Calculated properties

TiOF in P2/m / r²SCAN+U / energy above hull (E_hull) 65 meV/atom / mass density 4.13 g/cm^3; vs expt.: TiOF (rutile, P42/mnm): density 4.22 g/cm³ (X-ray density, X-ray cell)
NaH2Cl in Cmcm / r²SCAN+rVV10 / energy above hull (E_hull) 78 meV/atom / energy of cohesion 2.78 eV/atom / mass density 1.61 g/cm^3
Ba3Po2Se in P-3m1 / r²SCAN+rVV10 / energy above hull (E_hull) 19 meV/atom / energy of cohesion 4.40 eV/atom / mass density 5.96 g/cm^3 / formation energy with SOC -1.957 eV/atom
Na3Li2PuO6 in C2/m / r²SCAN+U / energy above hull (E_hull) 8 meV/atom / mass density 5.20 g/cm^3
Zr4O5N2 in I4cm / r2SCAN / energy above hull (E_hull) 1 meV/atom / energy of cohesion 7.36 eV/atom / mass density 5.97 g/cm^3
C6H18I6N2Pb in P21/c / r²SCAN+rVV10 / energy above hull (E_hull) 65 meV/atom / energy of cohesion 3.61 eV/atom / mass density 3.46 g/cm^3 / formation energy with SOC -0.273 eV/atom
C28H12F4I2N2 in P-1 / r²SCAN+rVV10 / energy above hull (E_hull) 401 meV/atom / energy of cohesion 5.43 eV/atom / mass density 2.10 g/cm^3 / formation energy with SOC -0.010 eV/atom
RbCe2Br7 in Cmmm / r²SCAN+U / energy above hull (E_hull) 50 meV/atom / mass density 3.85 g/cm^3
C8H8Cl3N3O4S2 in P-1 / r²SCAN+rVV10 / energy above hull (E_hull) 288 meV/atom / energy of cohesion 4.48 eV/atom / mass density 1.91 g/cm^3
AgFeP2O7 in P21/c / r²SCAN+U / energy above hull (E_hull) 0.0 meV/atom / mass density 4.26 g/cm^3
FrAcF4 in P4/mmm / r2SCAN / energy above hull (E_hull) 10 meV/atom / mass density 6.70 g/cm^3 / formation energy with SOC -3.959 eV/atom
VO2(M) / r²SCAN+U / energy above hull (E_hull) 9 meV/atom / mass density 4.64 g/cm^3; vs expt.: density 4.65 g/cm³ (specific gravity)
CsCr(SeO4)2 in P-3 / r2SCAN / energy above hull (E_hull) 0.0 meV/atom / energy of cohesion 3.98 eV/atom / mass density 3.99 g/cm^3
K3CeTm3S8 in R-3m / r²SCAN+rVV10 (remark: 4f levels left out) / energy above hull (E_hull) 31 meV/atom / mass density 4.26 g/cm^3
C23H12OS2 in C2 / r²SCAN+rVV10 / energy above hull (E_hull) 226 meV/atom / energy of cohesion 5.58 eV/atom / mass density 1.59 g/cm^3
Y2MgSe4 in Fd-3m / r²SCAN+rVV10 / energy above hull (E_hull) 7 meV/atom / energy of cohesion 5.02 eV/atom / mass density 4.42 g/cm^3